Within DFT-HSE06, CuSnNbS5 in P21/m is found to have a calculated least direct gap of 0.91 eV.